Calculated properties

1. Ca1 Pd9 Sc2 (space group R-3m): r²SCAN magnitude of the Sc quadrupole coupling constant 4.94 MHz, highest Sc NQR frequency 1.06 MHz
2. Cu1 Ta2 (space group I4/mmm): r²SCAN magnitude of the Cu quadrupole coupling constant 24.7 MHz, highest Cu NQR frequency 12.3 MHz
3. In1 Ta1 Ti2 (space group P4/mmm): r²SCAN magnitude of the Ta quadrupole coupling constant 2198 MHz, highest Ta NQR frequency 471 MHz, In-site V_zz -8.01 ×10²¹ V/m², quadrupole asymmetry parameter for indium 0.00, magnitude of the In quadrupole coupling constant 150 MHz, highest In NQR frequency 24.9 MHz
4. Al2 Bi1 Ca8 (space group Immm): r²SCAN magnitude of the Bi quadrupole coupling constant 195 MHz, highest Bi NQR frequency 32.1 MHz
5. N1 Zr2 (space group R-3m): r²SCAN magnitude of the N quadrupole coupling constant 0.112 MHz, highest N NQR frequency 0.084 MHz
6. Br2 Co1 H2 (space group C2/m): r2SCAN+U+rVV10 magnitude of the H quadrupole coupling constant 0.225 MHz, highest H NQR frequency 0.169 MHz, Br-site V_zz -3.70 ×10²¹ V/m², quadrupole asymmetry parameter for bromine 0.02, magnitude of the Br quadrupole coupling constant 27.6 MHz, highest Br NQR frequency 13.8 MHz
7. CaLa2Cu2Zn2Si4 (space group Immm): r²SCAN magnitude of the La quadrupole coupling constant 25.9 MHz, highest La NQR frequency 5.48 MHz, Cu-site V_zz 5.66 ×10²¹ V/m², quadrupole asymmetry parameter for copper 0.45, magnitude of the Cu quadrupole coupling constant 30.1 MHz, highest Cu NQR frequency 15.5 MHz
8. Al2 Pt8 Ta1 (space group C2/m): r²SCAN magnitude of the Al quadrupole coupling constant 4.05 MHz, highest Al NQR frequency 1.07 MHz
9. Li2CrV3O8 (space group C2/c): r2SCAN+U magnitude of the Cr quadrupole coupling constant 4.60 MHz, highest Cr NQR frequency 2.62 MHz
10. LiHgGaF6 (space group P-31c): r²SCAN magnitude of the Ga quadrupole coupling constant 3.38 MHz, highest Ga NQR frequency 1.69 MHz, F-site V_zz 9.78 ×10²¹ V/m², quadrupole asymmetry parameter for fluorine 0.58
11. C8H6N4OS (space group P-1): r2SCAN+rVV10 magnitude of the S quadrupole coupling constant 30.4 MHz, highest S NQR frequency 15.3 MHz
12. Pd1 Rh1 Ru1 Ta1 (space group Pmmm): r²SCAN magnitude of the Pd quadrupole coupling constant 34.6 MHz, highest Pd NQR frequency 9.40 MHz
13. Ga1 Pd3 Si4 Sr2 (space group P-4m2): r²SCAN magnitude of the Ga quadrupole coupling constant 19.0 MHz, highest Ga NQR frequency 9.50 MHz
14. In1 Mg1 O4 Rh1 (space group P4122): r²SCAN magnitude of the In quadrupole coupling constant 68.5 MHz, highest In NQR frequency 10.9 MHz, Rh-site V_zz 1.52 ×10²¹ V/m², quadrupole asymmetry parameter for rhodium 0.54
15. Ba3Zn5In2O11 (space group F-43m): r²SCAN magnitude of the In quadrupole coupling constant 11.2 MHz, highest In NQR frequency 1.87 MHz
16. Au2 Ba1 Pd1 (space group R-3m): r²SCAN magnitude of the Pd quadrupole coupling constant 124 MHz, highest Pd NQR frequency 37.3 MHz
17. Ca1 Co1 O8 P2 Sr1 (space group P-1): r2SCAN+U magnitude of the Ca quadrupole coupling constant 2.36 MHz, highest Ca NQR frequency 0.474 MHz, Co-site V_zz -6.84 ×10²¹ V/m², quadrupole asymmetry parameter for cobalt 0.28, magnitude of the Co quadrupole coupling constant 69.4 MHz, highest Co NQR frequency 14.8 MHz
18. CaCu2In2 (space group C2/m): r²SCAN magnitude of the Cu quadrupole coupling constant 23.0 MHz, highest Cu NQR frequency 11.5 MHz, In-site V_zz -14.6 ×10²¹ V/m², quadrupole asymmetry parameter for indium 0.25, magnitude of the In quadrupole coupling constant 273 MHz, highest In NQR frequency 45.2 MHz
19. Ga1 La1 N1 (space group Cmcm): r²SCAN magnitude of the Ga quadrupole coupling constant 43.0 MHz, highest Ga NQR frequency 21.6 MHz, N-site V_zz 2.10 ×10²¹ V/m², quadrupole asymmetry parameter for nitrogen 0.16, magnitude of the N quadrupole coupling constant 1.04 MHz, highest N NQR frequency 0.820 MHz
20. Co2 Ga4 Mn1 Ni1 (space group R-3m): r²SCAN magnitude of the Co quadrupole coupling constant 6.52 MHz, highest Co NQR frequency 1.40 MHz, Ni-site V_zz 0.45 ×10²¹ V/m², quadrupole asymmetry parameter for nickel 0.00, magnitude of the Ni quadrupole coupling constant 1.77 MHz, highest Ni NQR frequency 0.887 MHz
21. Mo1 Ru1 (space group Cmmm): r²SCAN magnitude of the Ru quadrupole coupling constant 34.4 MHz, highest Ru NQR frequency 9.90 MHz
22. Sc2ZrInB (space group P4/mmm): r²SCAN magnitude of the Zr quadrupole coupling constant 110 MHz, highest Zr NQR frequency 33.1 MHz, In-site V_zz -0.16 ×10²¹ V/m², quadrupole asymmetry parameter for indium 0.00, magnitude of the In quadrupole coupling constant 3.01 MHz, highest In NQR frequency 0.502 MHz
23. Au6 Ca2 Zn3 (space group R-3c): r²SCAN magnitude of the Zn quadrupole coupling constant 14.2 MHz, highest Zn NQR frequency 3.87 MHz
24. Sc2Ti2CSb2 (space group I4/mmm): r²SCAN magnitude of the Ti quadrupole coupling constant 70.3 MHz, highest Ti NQR frequency 15.0 MHz, C-site V_zz 1.11 ×10²¹ V/m², quadrupole asymmetry parameter for carbon 0.00, Sb-site V_zz -0.65 ×10²¹ V/m², quadrupole asymmetry parameter for antimony 0.62